* RuCo2NiSi8 (#123): DFT (LDA) cell volume 156.0 Å³, number of atoms in the cell 12
* Mg2NiAu (Fm-3m): optPBE-vdW cell volume 257.8 Å³, number of formula units Z 4
* CsLuHf2O6 (Pmm2): DFT (r2SCAN) cell volume (Z = 4) 800.0 Å³
* LaBiAl2O6 (I-42m): SevenNet-l3i5 (machine-learned potential) cell volume 221.2 Å³, number of atoms in the cell 20
* Tm3Lu3AuBi2 (#189): DFT (r2SCAN) cell volume (Z = 1) 242.2 Å³
* HfCu2Si2 (#139): DFT (r2SCAN) cell volume 140.2 Å³, number of atoms in the cell 10
* Ca2PtIn (#123): DFT (r2SCAN) cell volume 97.84 Å³, number of atoms in the cell 4
* face-centered cubic Pt: optB88-vdW cell volume 63.10 Å³, number of atoms in the cell 4
* Ba4Bi3SbO10 (#1): hybrid DFT (HSE06) cell volume (18 atoms) 340.6 Å³, volume per atom 18.92 Å³
* In3AlN4 (#8): PET-OMat-S (machine-learned potential) cell volume 244.0 Å³, number of atoms in the cell 16
* Mn2CuAu3Al2 (Pn-3m): DFT-PBE cell volume 250.2 Å³, number of formula units Z 2
* MoN2 (#187): DFT (r2SCAN) cell volume 28.35 Å³, number of formula units Z 1
* HfSn (#166): WC cell volume (hexagonal axes) 131.4 Å³, number of formula units Z 3, volume per atom 21.90 Å³
* AuCoSe2 (#194): DFT (r2SCAN) cell volume (Z = 2) 157.7 Å³
* YMg5Au6 (#10): DFT (r2SCAN) cell volume (Z = 1) 223.6 Å³
* Ba2CoTaO6 (#15): r²SCAN+U cell volume (Z = 4) 532.4 Å³
* LiZn2AlS4 (#7): r²SCAN+rVV10 cell volume 310.1 Å³, number of formula units Z 2, volume per atom 19.38 Å³
* Hg3SeTe2 (C222): Stillinger-Weber (force field) cell volume (12 atoms) 355.6 Å³, volume per atom 29.63 Å³
* hexagonal close-packed Al: DFT-PBE cell volume (2 atoms) 33.16 Å³
* Ti2Te (P63/mmc): r²SCAN+rVV10 cell volume 119.7 Å³, number of formula units Z 2, volume per atom 19.95 Å³
* NbAs2 (#12): PET-OMAD-S+D3(BJ) (machine-learned potential) cell volume 204.7 Å³, number of formula units Z 4
* Cs4Th2(P2S6)3 (#2): r²SCAN+rVV10 cell volume 1624 Å³, number of formula units Z 2, volume per atom 27.06 Å³
* TlBi2 (P6/mmm): SevenNet-0 (machine-learned potential) cell volume (3 atoms) 97.68 Å³, volume per atom 32.56 Å³
* RhNi (R-3m): SevenNet-0 (machine-learned potential) cell volume (hexagonal axes) 76.47 Å³, number of formula units Z 3
* CrIrSe (Cmcm): r²SCAN+D3(BJ) cell volume 211.0 Å³, number of atoms in the cell 12
* Hg2O (#224): DFT (LDA) cell volume 128.6 Å³, number of atoms in the cell 6
* SrNiRuSn2 (#129): PET-OMat-S (machine-learned potential) cell volume (Z = 2) 221.8 Å³
* Sr2Au3Ag4 (#69): MACE-MPA-0 (machine-learned potential) cell volume (36 atoms) 807.8 Å³
* RaInO6I (#149): DFT-PBEsol cell volume 149.9 Å³, number of formula units Z 1, volume per atom 16.66 Å³
* Sr4NiPtCu2P4 (#44): DFT-PBEsol cell volume 485.1 Å³, number of atoms in the cell 24
* PbBi2S4 (#166): rVV10 cell volume (hexagonal axes) 566.1 Å³, number of formula units Z 3
* Mn3Ge (#221): PET-OMat-S (machine-learned potential) cell volume 48.87 Å³, number of formula units Z 1